Calculated properties

Task: estimate the r2SCAN result for Mo5B6 [Cmmm, orthorhombic] (remark: metallic, and in good metals electrons carry most of the heat).
Answer: B/G ratio 1.60, longitudinal elastic wave velocity (v_l) 8.45 km s⁻¹, transverse sound velocity 4.94 km s⁻¹, mean acoustic wave velocity 5.47 km s⁻¹, Debye temperature 760 K and minimum lattice thermal conductivity κ_min 2.2 W m-1 K-1

Q: What does HSE06 give for a neutral aluminum vacancy (site 4 of 5) in Ti4CuAl5 [P3m1, trigonal] (40-atom supercell)?
A: The average DOS within approximately ±0.4 eV of the Fermi level is 0.517 states/eV per atom.

Q: What does r2SCAN give for Yb3Ag2 [P4/mbm, tetragonal]?
A: The elastic constant C11 is 64.5 GPa, the elastic constant C12 is 29.8 GPa, the elastic constant C13 is 37.2 GPa, the elastic constant C33 is 50.4 GPa, the elastic constant C44 is 26.8 GPa and the elastic constant C66 is 19.3 GPa.

Task: estimate the r2SCAN+rVV10 with HSE06 band edges result for antisite indium on the bismuth sublattice in BiInS3 [P21/m, monoclinic] (defect formation energy minimized over growth conditions) (remark: further charges may be stable).
Answer: ΔH_f (E_F = E_VBM + E_g/2) 0.16 eV